ZrSn2 intermetallic (space group Fddd), (111) face, terminated by Sn over Sn and Zr / r2SCAN meta-GGA / outward relaxation of surface Sn atoms relative to the slab center -0.19 Å
Sc4AgInAl2 (space group R-3m) / r2SCAN meta-GGA / principal EFG component V_zz at the Ag site 1.06 ×10²¹ V/m² / asymmetry parameter η of the Ag EFG tensor 0.00 / principal EFG component V_zz at the In site -1.00 ×10²¹ V/m² / asymmetry parameter η of the In EFG tensor 0.00 / abs(C_Q) for In 18.7 MHz / max. NQR freq. (In) 3.12 MHz